Crystal	Space group	Case	Method	Remark	Formation energy with Fermi level in mid gap [eV]
double perovskite Sr2SmSbO6	-	samarium on the strontium site (Sm_Sr), in the growth that favours it most	r²SCAN with HSE06 band edges	-	0.16
Ag2ZnSiTe4	I-4	Ag vacancy, site 2a at 0 0 0, in the growth that favours it most	r²SCAN+rVV10 with HSE06 band edges	-	-0.21
CaSc2O4	Cmcm	interstitial H, in the growth that favours it most	r²SCAN with HSE06 band edges	-	0.25
BaAgScS3	Pnma	Ba on Sc's site, in the growth that favours it most	r²SCAN with HSE06 band edges	further charges may be stable	1.42
LaYTe3	Cmcm, No. 63	hydrogen at an interstitial site (H_i), in the growth that favours it most	r²SCAN+rVV10 with HSE06 band edges	-	1.51
ordered Hf0.5Ti0.5O2	I4_1/a, No. 88	oxygen interstitial (O_i), in the growth that favours it most	r²SCAN with HSE06 band edges	-	2.31
Cu2TiSe3	C2/m, No. 12	missing selenium atom (v_Se), site 4i at 0.42 0 0.64, in the growth that favours it most	r²SCAN with HSE06 band edges	-	2.17
Sr3Si2As4	C2/c, No. 15	hydrogen at an interstitial site (H_i), in the growth that favours it most	r²SCAN+rVV10 with HSE06 band edges	-	1.29
AgCuAl2Te4	I-42m, No. 121	aluminum on the copper site (Al_Cu), in the growth that favours it most	r²SCAN+rVV10 with HSE06 band edges	-	1.44
Mg6ZrO8	Fm-3m, No. 225	oxygen interstitial (O_i), in the growth that favours it most	r²SCAN with HSE06 band edges	further charges may be stable; The perfect crystal gains by a distortion that a defect or a carrier set off in another calculation, so it is probably unstable at 0 K, and these numbers are for the undistorted form	1.70
LaAgOTe	P4/nmm, No. 129	magnesium atom occupying a lanthanum lattice site (Mg_La), in the growth that favours it most	r²SCAN with HSE06 band edges	-	0.62
Ba3Si4P6	P21/m	Ge on P's site, site 2e at 0.1 0.25 0.41, in the growth that favours it most	r²SCAN with HSE06 band edges	-	0.96